{"compound": "Sc7As2Te2", "space_group": "Imm2", "method": "r2SCAN meta-GGA", "lightness (L*)": 66, "a*": 1, "CIE 1976 b* coordinate": 4, "C* (CIELAB color)": 5}
{"compound": "rhombohedral Zn3HgS2Se2", "space_group": "R3m", "method": "evGW0@PBEsol", "calculated direct band gap [eV]": 1.632}